potassium lutetium double phosphate (K3Lu(PO4)2) (space group P-3); r2SCAN0; total spin moment 0.00 μB per formula unit
Cu2La2Ge2NH (space group P-4m2); r²SCAN; total spin moment 0.00 μB per formula unit
Ge3Te2O12 (space group P21/c); HSE; total spin moment 0.00 μB per formula unit
VNbTi2O8 (space group Immm); LAK (remark: another spin order may be lower); total spin moment 2.00 μB per formula unit
GaInO3 (space group R-3); HSE; total spin moment 0.00 μB per formula unit
LiGeSbSe3 (space group P3m1); r2SCAN+rVV10; total spin moment 0.00 μB per formula unit
ZnNiFe4O8 (space group R3m); GGA-PBEsol (remark: doubtful: a reported test of magnetic order or of stability may not show what is said of it); total spin moment 6.00 μB per formula unit
Sn2Rb2O3 (space group R-3m); HSE; total spin moment 0.00 μB per formula unit
VN2 (space group I4/mcm); r²SCAN; total spin moment 0.00 μB per formula unit
iron oxyfluoride (FeOF) (space group P41212); GGA-PBEsol (remark: not the ground state); total spin moment 3.38 μB per formula unit
D023-Ga3Zr; GGA-PBE; total spin moment 0.00 μB per formula unit
Ca8Ge11MoO32 (space group C2); r²SCAN (remark: the magnetic order is undecided); total spin moment 2.00 μB per formula unit
half-Heusler NiTiSb; vdW-DF2; total spin moment 0.00 μB per formula unit
OsTh3C3 (space group Cmcm); r²SCAN; total spin moment 0.00 μB per formula unit
PtCuTe4 (space group P2/m); r2SCAN+rVV10; total spin moment 0.00 μB per formula unit
GeSb2Se7 (space group R-3m); r2SCAN+rVV10 (remark: the magnetic order is undecided); total spin moment 0.00 μB per formula unit
CoMgLi2F6 (space group R3); GGA-PBEsol (remark: another spin order may be lower); total spin moment 3.0 μB per formula unit
Co2MnGe (space group Fm-3m); RPBE; total spin moment 5.01 μB per formula unit
Co2Zr5SiGe3 (space group P3m1); r²SCAN (remark: another spin order may be lower); total spin moment 1.08 μB per formula unit
CuIr2O5 (space group Pmma); r²SCAN; total spin moment 0.13 μB per formula unit
TiGeO2 (space group Pmma); r2SCAN+U (remark: the magnetic order is undecided); total spin moment 0.00 μB per formula unit
Ti3InO6 (space group R3); r²SCAN (remark: another spin order may be lower); total spin moment 3.00 μB per formula unit
ZnAg2TeI2 (space group P3m1); r²SCAN; total spin moment 0.00 μB per formula unit
sulvanite-type NbCu3Te4; r2SCAN+rVV10; total spin moment 0.00 μB per formula unit
HfBaP2 (space group R-3m); HSE; total spin moment 0.00 μB per formula unit
cesium azide (CsN3) (space group C2/m); r²SCAN; total spin moment 0.00 μB per formula unit
Be2Si3CN4 (space group Cmc21); HSE; total spin moment 0.00 μB per formula unit
In4AlAs3Se3 (space group Pmm2); HSE; total spin moment 0.00 μB per formula unit
Al2FeMn (space group Cmmm); r²SCAN; total spin moment 0.00 μB per formula unit
Al2SrTe4 (space group I422); r²SCAN; total spin moment 0.00 μB per formula unit
KCaBiF6 (space group Cmcm); r²SCAN; total spin moment 0.00 μB per formula unit
MnNi3Se4 (space group P-43m); r²SCAN; total spin moment 0.00 μB per formula unit